DFT results

Task: estimate the GGA-PBEsol result for tetragonal ordered NiGe0.5Si0.5 in P4/nmm ((001) biaxial strain, ε∥ = +3%, ε⊥ = 0).
Answer: mean in-plane stress (negative in compression) 9.231 GPa